DFT results

Task: estimate the r²SCAN result for rhombohedral RbSr2O6I (R-3).
Answer: conventional cell volume (hexagonal axes, Z = 3) 495.5 Å³

Q: What does PET-OMat-S (machine-learned potential) give for monoclinic PtRh2CoAl4 (C2/m)?
A: The cell volume is 214.6 Å³, the number of formula units Z is 2 and the volume per atom is 13.41 Å³.